Computed values

- CoNi6Zr2 (space group C2/m): r2SCAN (remark: metallic, and in good metals electrons carry most of the heat) K/μ 2.49, longitudinal speed of sound 5.79 km/s, transverse elastic wave velocity vt 2.96 km/s, mean sound speed 3.32 km/s, characteristic Debye temperature Θ 423 K, minimum phonon thermal conductivity 1.2 W/(m K)
- WMoTe4 (space group P-6m2), at 600 K: r²SCAN+rVV10 phononic part of the thermal conductivity 8.4 W/(m K), isotopically pure κph 8.6 W/(m K), κL at 100 nm grain size 5.3 W/(m K), lattice component of thermal diffusivity 5.3 mm²/s, ρc_v 1.59 MJ/(m³ K), heat-capacity-weighted relative anharmonic linewidth (% of phonon frequency) 0.82
- Mg4Se3S (space group Pm-3m): GW (G0W0 from r²SCAN) calculated direct gap Eg^dir 3.73 eV, QP weight at the VBM 0.79, Z_CBM 0.82, calculated band gap in the presence of spin-orbit coupling 3.62 eV, calculated lowest direct energy gap with spin–orbit effects 3.62 eV
- Ca2Pt4ScSi3 (space group P-4m2): r2SCAN average Bader volume per Ca atom 13.1 Å³, average Bader volume per Sc atom 10.7 Å³, average Bader volume per Pt atom 25.8 Å³, average Bader volume per Si atom 14.4 Å³
- Ag2AlGaTe4 (space group I-4): PBEsol cell volume per atom 29.9 Å3/atom
- alpha-Ca, (100)-oriented surface, terminated by Ca over Ca: r2SCAN direction-averaged surface stress (tensile positive) 0.3 N/m
- hcp Fe (space group P63/mmc), +2.25% shear strain between [0001] and [1-100]: HSE06 N(E) within ~0.2 eV of EF 0.796 states/eV per atom, average electron speed at the Fermi level 5.351 10⁵ m/s, strain energy Es 3.094 meV/atom, shear component of the stress tensor 4.551 GPa
- Mg4Rh7Sb6 (space group Im-3m): r2SCAN bulk modulus B0 130 GPa
- K4Na2O15Si6 (space group C2/c), Tb_Na defect: DD-RSH-CAM (remark: further charges may be stable; 4f levels left out) (+2/+1) defect level above the top of the valence band 6.99 eV, (+2/+1) defect level below the bottom of the conduction band 2.04 eV
- Fe3O10Sr4 (space group I4/mmm): r²SCAN+U nearest-neighbour Fe–O distance 1.92 angstrom, nearest-neighbour Sr–O distance 2.50 angstrom
- AgAu3S2 (space group R-3m), electrons in the conduction band: HSE06 + spin-orbit coupling absolute Seebeck coefficient S(T = 300 K) at doping level N = 1e+18 cm⁻³ -342 uV/K, absolute Seebeck coefficient S(T = 300 K) at doping level N = 1e+19 cm⁻³ -169 uV/K, absolute Seebeck coefficient S(T = 300 K) at doping level N = 1e+20 cm⁻³ -70 uV/K, absolute Seebeck coefficient S(T = 300 K) at doping level N = 1e+21 cm⁻³ -52 uV/K
- HgTl2PbCl4 (space group C2/m), -2% biaxial strain in the (100) plane: r2SCAN calculated minimum vertical band gap 2.791 eV
- AgScSe3Sr (space group P2_1/m): r2SCAN stiffness coefficient c11 61.6 GPa, stiffness coefficient c12 28.3 GPa, stiffness coefficient c13 41.5 GPa, stiffness coefficient c22 106 GPa, stiffness coefficient c23 37.1 GPa, stiffness coefficient c33 86.3 GPa
- Er4GaS2 (space group Cmcm): r2SCAN lowest principal value of ρe-ph at 300 K from the r2SCAN functional 63.19 μΩ cm
- Bi7Rh12Sr2 (space group P-6): r2SCAN formation enthalpy -0.20 eV per atom
- MoO4Zr (space group I4_1/amd): r²SCAN+U hole effective mass mh* in the (001) plane 2.4 mₑ, effective mass of holes in the c direction 1.6 mₑ